Crystal  Symmetry  System  Theory  Remark  Result  lab value
Zr4BiSb  I4mm  -  r2SCAN meta-GGA  -  CIELAB lightness 74; CIELAB a* 2; CIE 1976 b* coordinate 7; C* 7  -
BaGeS₃  #14  -  r²SCAN+rVV10  -  E_hull 34 meV/atom; cohesive energy per atom 4.42 eV/atom; density 3.87 g/cm3  BaGeS3 (orthorhombic): density = 3.8 g/cm³
Hf₄AsN₄Br₂  #160  -  r²SCAN+D4  -  density 8.96 g/cm3; ΔE vs. competing phases 24 meV/atom; density of states at the Fermi level 0.14 per eV per atom  -
ordered CdTe₀.₂S₀.₈  #119  -  r²SCAN+rVV10  -  direction-averaged coefficient of linear thermal expansion (CLTE) at room temperature 3.0 ×10⁻⁶ K⁻¹; mean CLTE, 300 K to 1000 K 3.5 ×10⁻⁶ K⁻¹; direction-averaged linear thermal expansivity at room temperature from a full quasi-harmonic calculation 3.1 ×10⁻⁶ K⁻¹; average Gruneisen parameter at room temperature 0.35; isochoric temperature derivative of pressure at room temperature 0.51 MPa/K; zero-point volume expansion 0.38 % of volume  -
rhombohedral InF₃ (101̄4) covered by cubic Gd₂Sn₂O₇ (110)  -  -  r²SCAN+rVV10 with HSE06 band edges  4f levels left out  valence-band edge of the film above that of the substrate 3.56 eV; conduction-band edge of the film above that of the substrate 1.68 eV  -
TlCr(SO₄)₂  #12  -  r²SCAN+U  -  first-neighbor distance r(S–O) 1.45 Å; first-neighbor distance r(Cr–O) 1.96 Å; first-neighbor distance r(Tl–O) 2.97 Å  -
Sb₃Te₂S  #164  (0001) face  r²SCAN+rVV10  -  surface energy σ 0.16 J m-2  -
YBiO₃  #161  neutral vacancy on the O sublattice (V_O)  r2SCAN meta-GGA  -  change in net magnetic moment per vacancy 0.00 Bohr magnetons  -
C₇H₅IO₂  #4  -  r²SCAN+D3(BJ)  -  formation energy per atom -0.23 eV/atom  -
MgInGaO₄  #74  -  HSE06 hybrid DFT  -  computed smallest direct band-gap energy Eg,dir 3.68 eV; computed band gap including spin-orbit coupling 3.68 eV  -
CdAs₂  #92  -  r²SCAN+rVV10  -  highest lattice vibrational frequency 269 cm^-1; mean vibrational frequency 149 cm^-1; TD derived from the average phonon frequency 286 K; max. phononic bandgap width 20 cm^-1; vibrational zero-point energy 27.7 meV/atom; specific heat at constant volume at 298 K 0.270 J/(g K)  -
Gd₂SiO₄(CO₃)  #2  -  r2SCAN meta-GGA  -  mean atoms-in-molecules (AIM) charge on Gd 2.26 e; mean atoms-in-molecules (AIM) charge on Si 3.31 e; mean atoms-in-molecules (AIM) charge on C 2.40 e; mean atoms-in-molecules (AIM) charge on O -1.46 e  -
Mg6RhPt2  P-3m1  -  r2SCAN meta-GGA  -  Rh 4d projected DOS at the Fermi level (states/eV per Rh atom) 0.63; Pt 5d projected DOS at the Fermi level (states/eV per Pt atom) 0.27  -
Pd₃Te₈  #148  +1.6% uniaxial strain along [0001]  r2SCAN meta-GGA  -  electronic DOS in a window of about ±0.4 eV centered on the Fermi energy 0.512 states/eV per atom; E_strained − E_unstrained 1.662 meV/atom; stress along the uniaxial loading direction (positive for tension) 1.273 GPa  -
ZrPdCuZn  F-43m  -  r2SCAN meta-GGA  -  imaginary part of the interband dielectric function at 3 eV 11; imaginary part of the interband dielectric function at 5 eV 15  -
Zr₃MoS₄Se₂Te₂  #1  -  PBEsol+SOC  -  computed band-gap energy 0.00 eV  -